Cs2GeP4O13 (No. 2) / r2SCAN / conduction-band Fröhlich electron–phonon coupling constant: 4.37 / polaronic binding energy of a conduction electron: 191 meV / electron polaron mass: 2.3 m₀ / effective LO phonon energy ħω_LO: 41 meV
C2Cl6Zn (No. 14), P = 2 GPa / LDA / direction-averaged hole mass mh (harmonic mean): 1.254 m₀
Pd8B2As (C2/m) / r2SCAN / atomic volume: 13.6 Å3/atom
HgNb2O6 (No. 12) / r2SCAN / formation energy relative to the convex hull: 8 meV per atom / cohesive energy (E_coh): 5.72 eV atom⁻¹ / mass density: 6.52 g/cm^3 / formation enthalpy with spin-orbit coupling: -2.337 eV atom⁻¹
Hf4C2Sb (No. 63) / r2SCAN / optical reflectivity R at 450 nm: 39 % / optical reflectivity R at 550 nm: 42 % / optical reflectivity R at 633 nm: 49 % / optical reflectivity R at 650 nm: 50 %
SnPb3SSe2Te (No. 25) / r2SCAN / ΔEf: -0.54 eV atom⁻¹
amorphous Si-Mg-O (cation ratio Si:Mg = 89:11) / r2SCAN+rVV10 (remark: a learned potential made the glass) / specific heat capacity in the harmonic approximation at 500 K: 0.980 J/(g K) / specific heat capacity in the harmonic approximation at 600 K: 1.04 J/(g K)
Co3BeAl2 (No. 164) / r2SCAN / bulk elastic modulus: 200 GPa
Sr3NbV2O9 (No. 3) / r2SCAN+U shifted to the HSE06 gap / index of refraction along b at a wavelength of 589 nm: 1.11 / refractive index at 589 nm in a direction 45° from the a axis: 1.22 / index of refraction at 589 nm for light polarized 45° from the c-axis: 1.90
2D heterostructure ZrSSe/hafnium disulfide / r2SCAN+rVV10 with HSE06 band edges / conduction band step from HfS2 to ZrSSe: -0.077 eV
ZnBeGe2N4 (I-4), Ge vacancy, site 2d at 0 0.5 0.75 / r2SCAN with HSE06 band edges (remark: further charges may be stable) / transition level (3+/4+) above Ev: 0.29 eV / transition level (3+/4+) below Ec: 3.53 eV / triple donor level (2+/3+) above Ev: 0.39 eV / triple donor level (2+/3+) below Ec: 3.44 eV / double donor level (1+/2+) above Ev: 1.21 eV / double donor level (1+/2+) below Ec: 2.62 eV
CuAl3Se5 (No. 1), temp. 600 K / r2SCAN / median mean free path of heat carriers: 71 nm / median phonon group velocity (heat-carrying modes): 2.6 km s⁻¹ / median relaxation time τ of the heat carriers: 24 ps
ordered NiIn0.5Ga0.5 (No. 194) / r2SCAN / ε1 at 633 nm: 2.9 / Im(ε) at 633 nm: 15
Cd3Hg2ZnS6 (No. 156) / r2SCAN / min. optical phonon freq. at Γ (imag. as negative): 19.31 cm^-1
CrFe5Al6 (No. 65) / r2SCAN / (ρλ)_max (worst transport axis): 21.0 ×10⁻¹⁶ Ω m² / current spin polarization: 8 %
Zr3Te (No. 82), (101) facet / r2SCAN / γ_surf: 1.27 J m-2
Pd4Pt5Zn4 (No. 87) / r2SCAN / stiffness matrix element C11: 250 GPa / stiffness matrix element C12: 169 GPa / stiffness matrix element C13: 172 GPa / stiffness matrix element C33: 251 GPa / stiffness matrix element C44: 85.1 GPa / stiffness matrix element C66: 68.9 GPa
Rb4AuBr3 (No. 65) / r2SCAN+rVV10 / density of states effective mass for electrons: 1.3 m₀ / Nc at 300 K: 3.8e+19 per cm³ / gap to the next-higher conduction band: 0.57 eV / hole effective mass: 4.0 m₀ / density-of-states mass md* for holes: 7.4 m₀ / VB effective density of states at 300 K: 5.1e+20 per cm³
amorphous Si54Sr29Ta17 oxynitride with 35% N / HSE06 (remark: a learned potential made the glass) / theoretical band gap Eg including band-tail states: 3.732 eV
Mg4Pd3Au (R-3m), (11-20) surface, 9.0 Å film / r2SCAN / D(E) averaged from about 0.2 eV below to about 0.2 eV above EF: 0.356 states/eV per atom
HgAsP (P3m1), electrons / r2SCAN + SOC (remark: The undoped crystal's own electrons and holes change the coefficient by 10 μV/K or more up to 10¹⁸ per cm³ at 600 K and up to 10¹⁹ at 900 K, and the second set's often at heavier doping and lower temperature too. Those values hang on the gap, and on giving electrons and holes the same relaxation time. r2SCAN usually makes a gap too narrow. HSE06 gives these bands a gap of 0.61 eV) / S (900 K, doping 1e+18 cm⁻³): -152 uV/K / S (900 K, doping 1e+19 cm⁻³): -276 uV/K / S (900 K, doping 1e+20 cm⁻³): -232 uV/K / S (900 K, doping 1e+21 cm⁻³): -100 uV/K
TiNbAlC (No. 187) / r2SCAN / occupation n_2p per C atom: 3.2 / centroid of the occupied C 2p PDOS (EF = 0): -4.03 eV
Sr2Ni8P (No. 38) / r2SCAN / mass density: 7.00 g/cm^3 / formation energy ΔEcp relative to the most competing phases: 109 meV per atom / cohesive energy (E_coh): 4.20 eV atom⁻¹ / density of states at the Fermi level: 0.65 per eV per atom
BaLu2Si3O10 (No. 11) / r2SCAN / electric field gradient Vzz at Ba: 10.6 ×10²¹ V/m² / ηQ(Ba): 0.21 / Ba quadrupolar coupling constant CQ (absolute value): 60.7 MHz / highest nuclear quadrupole resonance frequency of barium: 30.6 MHz / electric field gradient Vzz at Lu: 12.8 ×10²¹ V/m² / ηQ(Lu): 0.77
TiTcNiAl (F-43m) / r2SCAN / atomic volume: 13.4 Å3/atom
Rb3CeSb2Te6 (No. 12) / r2SCAN+rVV10 / Ce-projected spin moment magnitude from a calculation with spin-orbit coupling: 1.01 μB / net spin moment with SOC: 0.99 μB per formula unit
SrScZrAs3 (No. 11) / r2SCAN / bulk elastic modulus: 77 GPa
SrLu2S4 (No. 62) / r2SCAN / stiffness matrix element C44: 46.3 GPa / stiffness matrix element C55: 31.6 GPa / stiffness matrix element C66: 35.7 GPa
MgGeTeO6 (No. 102), (100) facet / r2SCAN / γ_surf: 1.27 J m-2
DyCuSn (No. 194) / r2SCAN / mean net atomic charge of Dy from Bader analysis: 1.56 e / mean net atomic charge of Cu from Bader analysis: -0.53 e / mean net atomic charge of Sn from Bader analysis: -1.02 e
Ba4NiZn3 (No. 25) / r2SCAN / ε1 at 633 nm: -6.7 / Im(ε) at 633 nm: 11
In6WO12 (No. 148), O interstitial / HSE06 / transition level (2-/0) above Ev: 2.41 eV / transition level (2-/0) below Ec: 1.35 eV